First-principles data

crystal	symmetry	functional	result
HfTiSnO6	P312	r2SCAN	unit cell volume (Z = 1) 103.0 Å³
Nb3WIr4Si4	Pm	PBEsol	unit cell volume 173.6 Å³; number of formula units Z 1; volume per atom 14.47 Å³
tetragonal silver indium selenide	-	PBE	unit cell volume (Z = 4) 463.5 Å³; volume per atom 28.97 Å³
Ti	Im-3m	LDA	conventional cell volume 31.71 Å³; number of atoms in the cell 2